Formula	Symmetry	Functional	Cell volume [Å³]	Number of formula units Z	Volume per atom [Å³]
Au4CaLa	Imm2	DFT-PBEsol	268.6	2	22.39